Task: estimate the optB88-vdW result for NiLaSb in P6₃/mmc, No. 194.
Answer: energy of formation -0.90 eV/atom

Q: What does r²SCAN give for TaScC in P3̄m1, No. 164?
A: The largest atomic moment is 0.09 μB, the magnetisation is 0.00 T, the size of the spin polarisation at Fermi level is 0.00 % and the lead of parallel spins over the best other order is -22 meV per magnetic atom.

Task: estimate the r²SCAN result for ordered Sn₀.₈Ge₀.₂Te in I4, No. 79.
Answer: lowest optical phonon at the zone centre (negative if imaginary) -32.89 cm⁻¹

Q: What does r²SCAN give for Ga₅Tb₃ in Pnma, No. 62?
A: The plasma frequency is 2.22 eV, the rms Fermi velocity is 2.96 ×10⁵ m/s, the resistivity times mean free path is 32.5 ×10⁻¹⁶ Ω m², the lowest plasma frequency is 1.98 eV, the highest plasma frequency is 2.50 eV and the resistivity times mean free path along best axis is 26.3 ×10⁻¹⁶ Ω m².

Q: What does r²SCAN give for RaBe2Si2O7 in Pmn21?
A: The field gradient Vzz (Si) is 2.48 ×10²¹ V/m² and the field gradient's asymmetry (Si) is 0.48.

Q: What does r²SCAN+U give for WMnO₃ in R3̄, No. 148?
A: The net moment is 0.60 μB/atom.

Task: estimate the r²SCAN+rVV10 result for Mo₃TlTe₃ in P6₃/m, No. 176.
Answer: daylight through a 10 nm film 23 %, width of hyperbolic range 0.23 eV and mean interband ε2 from 800 to 2500 nm 2.6

Task: estimate the r²SCAN result for Ga₄RhSrGe₂ in P4/mmm, No. 123.
Answer: reflectance (450 nm) 51 %, reflectance (550 nm) 56 %, reflectance (633 nm) 57 % and reflectance (650 nm) 58 %

Q: What does r²SCAN give for ZnAgCu₂ in Pmmn, No. 59?
A: The states at the Fermi level per eV per atom of its element (Cu 3d) is 0.073, the states at the Fermi level per eV per atom of its element (Ag 4d) is 0.040 and the states at the Fermi level per eV per atom of its element (Zn 3d) is 0.006.

Task: estimate the PET-OMat-S (machine-learned potential) result for Pb₄Fe in P4/mcc, No. 124.
Answer: shear modulus (Hill average) 12.71 GPa, Young's modulus (Hill average) 33.15 GPa, elastic constant C11 37.29 GPa, elastic constant C12 13.70 GPa, elastic constant C13 25.19 GPa and elastic constant C33 76.75 GPa

Q: What does r²SCAN give for the 193Ir Mössbauer spectrum of Ir₃MgY₂Si₄ in P4̄m2, No. 115?
A: The mean isomer shift against Ir metal is 0.92 mm/s.

Q: What does Stillinger-Weber (force field) give for Cd₆STe₅ in C222, No. 21?
A: The lowest optical phonon at the zone centre (negative if imaginary) is 64.05 cm⁻¹.

Q: What does r²SCAN give for Ca4MgZnIn2 in R-3m?
A: The resistivity times mean free path along worst axis is 19.6 ×10⁻¹⁶ Ω m².

Q: What does r²SCAN+rVV10 give for a fcc Cu(111)/cubic BaZrO₃(100) junction?
A: The shortest distance across is 2.19 Å and the interface dipole is 1.76 eV.

Task: estimate the r²SCAN result for Ga₆Ni₆Zr in Immm, No. 71.
Answer: plasma frequency 3.25 eV, rms Fermi velocity 3.06 ×10⁵ m/s, resistivity times mean free path 16.7 ×10⁻¹⁶ Ω m², lowest plasma frequency 2.46 eV, highest plasma frequency 4.42 eV and resistivity times mean free path along best axis 10.3 ×10⁻¹⁶ Ω m²

Task: estimate the r²SCAN+rVV10 result for HfWS₃Se in P3m1, No. 156.
Answer: lowest optical phonon at the zone centre (negative if imaginary) 26.28 cm⁻¹

Q: What does PBEsol give for SnZrCa₂N₄ in P2/m, No. 10 (pressurized to 4 GPa)?
A: The lowest optical phonon at the zone centre (negative if imaginary) is 103.8 cm⁻¹.

Q: What does r²SCAN give for CmNi₂Pt₃ in P6/mmm, No. 191?
A: The nearest neighbours (Ni–Pt) is 2.53 Å and the nearest neighbours (Cm–Ni) is 3.06 Å.

Task: estimate the r²SCAN+D4 result for CuSbS₃ in R3̄, No. 148.
Answer: density 4.50 g/cm³ and energy above competing phases 37 meV/atom

Q: What does r²SCAN+rVV10 give for LaNa₂RbCl₆ in R3, No. 146?
A: The mean Bader basin volume (Rb) is 28.6 Å³, the mean Bader basin volume (Na) is 9.1 Å³, the mean Bader basin volume (La) is 21.6 Å³ and the mean Bader basin volume (Cl) is 36.3 Å³.

Q: What does r²SCAN give for Pd₇Se₂ in P2₁/c, No. 14 (remark: metallic, and in good metals electrons carry most of the heat)?
A: The electronic thermal conductivity by Wiedemann Franz at 300 K (PBEsol) is 8.8 W/(m K), the bulk over shear modulus is 4.43, the longitudinal sound speed is 4.23 km/s, the transverse sound speed is 1.76 km/s, the mean sound speed is 1.99 km/s, the Debye temperature is 236 K and the minimum lattice thermal conductivity is 0.68 W/(m K).

Task: estimate the PBEsol result for MgHg3O4 in P-4m2.
Answer: energy of formation -0.83 eV/atom

Task: estimate the r²SCAN result for ordered Ta₁.₅Nb₁.₅Ir in R32, No. 155.
Answer: nearest neighbours (Ta–Nb) 2.57 Å and nearest neighbours (Ta–Ir) 2.86 Å

Task: estimate the r²SCAN result for UB₃H₁₂ in Fm3̄c, No. 226.
Answer: electrons per atom (filled shells, U 6d) 1.6, band centre from the valence band top (filled shells, U 6d) -6.12 eV, electrons per atom (filled shells, U 5f) 3.2, band centre from the valence band top (filled shells, U 5f) -0.17 eV, electrons per atom (filled shells, B 2p) 2.6 and band centre from the valence band top (filled shells, B 2p) -4.97 eV

Task: estimate the r²SCAN result for AlIn₂Ba₂ in C2/m, No. 12.
Answer: reflectance (450 nm) 48 %, reflectance (550 nm) 49 %, reflectance (633 nm) 48 % and reflectance (650 nm) 48 %

Task: estimate the r²SCAN result for NbCoB4 in P6/mmm.
Answer: nearest neighbours (B–B) 1.77 Å, nearest neighbours (Co–B) 2.22 Å and nearest neighbours (Nb–B) 2.42 Å

Task: estimate the r²SCAN+rVV10 result for Rb2NaGaI4 in P2/m.
Answer: energy above hull 74 meV/atom, cohesive energy 2.72 eV/atom, density 3.92 g/cm³ and formation energy with spin-orbit coupling -1.253 eV/atom

Q: What does r²SCAN+rVV10 give for C₁₄H₁₃BrO₄ in P1̄, No. 2?
A: The nearest neighbours (C–H) is 1.08 Å, the nearest neighbours (C–O) is 1.21 Å, the nearest neighbours (C–C) is 1.33 Å and the nearest neighbours (C–Br) is 1.90 Å.

Task: estimate the r²SCAN result for Co₂Y₂La in C2/c, No. 15.
Answer: field gradient Vzz (Co) -3.51 ×10²¹ V/m², field gradient's asymmetry (Co) 0.82, quadrupole coupling size (Co) 35.7 MHz and highest NQR line (Co) 7.09 MHz

Q: What does r²SCAN+rVV10 give for BaHI in P4/nmm, No. 129?
A: The mean on site force constant (Ba) is 69 N/m, the mean on site force constant (H) is 34 N/m and the mean on site force constant (I) is 42 N/m.

Q: What does r²SCAN give for GaNi₂Lu₂ in Immm, No. 71?
A: The lowest optical phonon at the zone centre (negative if imaginary) is 107.7 cm⁻¹.

Q: What does strained cells' levels (r²SCAN, without spin-orbit coupling) give for In₂Ba₃P₄ in C2/c, No. 15?
A: The electrons' deformation potential is 2.0 eV.